{"compound": "Tl2OsO2F4", "space_group": "C2/m", "method": "r²SCAN", "volume of the conventional unit cell [Å³]": 293.8, "number of formula units Z": 2}